Computed values

Compound  Symmetry  System  Functional  Remark  Result
Cd2Zn3SSe4  R3m, #160  -4.5% biaxial strain in the (11-20) plane  TASK  -  theoretical smallest direct gap 2.252 eV
ZnMnSnO4  P4122  neutral Mn vacancy, Mn-rich  r2SCAN+U  -  defect formation energy 6.1 eV
melt-quenched amorphous O-Al (40 at.% Al, balance O)  -  Cl_O defect, mean over sites, Fermi level at the valence band's top, against Cl2 molecules and O2 molecules  HSE  this method failed its lab check; a learned potential made the glass  formation energy (charge +1) 0.42 eV
CmAsO4  I41/a  -  r²SCAN  -  electrons per atom (filled shells, As 4p) 1.2; band centre from the valence band top (filled shells, As 4p) -5.14 eV; electrons per atom (filled shells, O 2p) 4.9; band centre from the valence band top (filled shells, O 2p) -2.72 eV
Sr1.125Ba1.875GeO  Pnma, #62  random alloy  r2SCAN+rVV10  -  mean nearest neighbour distances (Ba–O) 2.71 Å; mean nearest neighbour distances (Sr–O) 2.59 Å
ScRh5Zn4 intermetallic  P4/mmm, #123  -  r²SCAN  metallic, and in good metals electrons carry most of the heat  bulk over shear modulus 2.34; longitudinal sound speed 5.42 km/s; transverse sound speed 2.82 km/s; mean sound speed 3.16 km/s; Debye temperature 391 K; minimum lattice thermal conductivity 1.1 W/(m K)
VCu5AgBe3  P4mm  -  r²SCAN  -  density 7.47 g/cm³; energy above competing phases 71 meV/atom; cohesive energy 3.87 eV/atom; states at Fermi level 0.28 per eV per atom
Ag8Sb5As3S16  P1, #1  -  r²SCAN  -  mean electron mass 0.71 m_e
cerium indium tin bromide CeInSn2Br8  P2/m, #10  -  r2SCAN+U  -  field gradient Vzz (In) -2.15 ×10²¹ V/m²; field gradient's asymmetry (In) 0.63; quadrupole coupling size (In) 40.1 MHz; highest NQR line (In) 6.46 MHz; field gradient Vzz (Sn) -4.10 ×10²¹ V/m²; field gradient's asymmetry (Sn) 0.32
WFe2Be  Fm-3m  -  r²SCAN  -  plasma frequency 3.09 eV; rms Fermi velocity 3.62 ×10⁵ m/s; resistivity times mean free path 19.8 ×10⁻¹⁶ Ω m²
double perovskite Ba2ScSbO6  -  -  r²SCAN  without LO-TO splitting  top optical phonon 748 cm-1
La2Si  Pnma  -  r²SCAN  -  resistivity times mean free path along worst axis 59.3 ×10⁻¹⁶ Ω m²; spin polarisation of current 20 %
barium calcium titanium oxide Ba2CaTi3O9  P4/mmm, #123  -  r2SCAN+rVV10  -  density 5.46 g/cm³; energy above competing phases 29 meV/atom; cohesive energy 6.59 eV/atom
potassium barium copper sulfide K3BaCu7S6  C2/m, #12  -  r²SCAN  -  nearest neighbours (Cu–S) 2.16 Å; nearest neighbours (K–S) 3.09 Å; nearest neighbours (Ba–S) 3.20 Å
InSi2Sb  P21, #4  -  r2SCAN+rVV10  -  energy of formation 0.0 eV/atom
CaSnS2  P21/c  -  r²SCAN  -  mean Bader charge (Ca) 1.55 e; mean Bader charge (Sn) 1.00 e; mean Bader charge (S) -1.28 e
strontium tin oxide Sr2SnO4  Cmce, #64  Sr_i defect  HSE  further charges may be stable  transition level above valence band (+2/+1) 4.53 eV; transition level below conduction band (+2/+1) 0.08 eV; transition level above valence band (+1/0) 4.59 eV; transition level below conduction band (+1/0) 0.02 eV
HfZr3N4  R-3m  -  r²SCAN  -  plasma frequency 7.91 eV; rms Fermi velocity 9.56 ×10⁵ m/s; resistivity times mean free path 7.83 ×10⁻¹⁶ Ω m²; lowest plasma frequency 7.53 eV; highest plasma frequency 8.09 eV; resistivity times mean free path along best axis 7.52 ×10⁻¹⁶ Ω m²
WRu3  P63/mmc  -  r²SCAN  -  states at the Fermi level 1.00 per eV per atom
double perovskite Ca2ScTaO6  -  -  DD-r2SCANH with spin-orbit coupling  -  theoretical band gap 6.3 eV
barium bismuth aluminum oxide Ba2BiAlO6  R-3m, #166  -  r²SCAN  -  mean Bader basin volume (Ba) 22.5 Å³; mean Bader basin volume (Bi) 11.9 Å³; mean Bader basin volume (Al) 3.3 Å³; mean Bader basin volume (O) 13.7 Å³
rubidium lithium ruthenium oxide RbLiRuO4  P63, #173  -  r2SCAN shifted to the HSE06 gap  -  theoretical onset above band gap 0.01 eV; onset of direct absorption at 10 per μm 2.81 eV; direct absorption at 589 nm 0.00 per μm; efficiency of an ideal solar cell 0.5 μm thick by direct absorption 6.0 %
BaBiSe2F  P4/nmm, #129  V_Se defect, site 2c at 0.25 0.25 0.8, in the growth that favours it most  r2SCAN+rVV10 with HSE06 band edges  further charges may be stable; By its imaginary polar vibration the perfect crystal would distort at 0 K, and these numbers are for the undistorted form  formation energy with Fermi level at valence band top (charge +2) -1.76 eV; formation energy with Fermi level at valence band top (charge +1) -0.71 eV; formation energy with Fermi level at valence band top (charge 0) 0.33 eV
MgBi2 intermetallic  I4/mmm, #139  -  r2SCAN+rVV10  -  states at the Fermi level per eV per atom of its element (Bi 6s) 0.011; states at the Fermi level per eV per atom of its element (Bi 6p) 0.53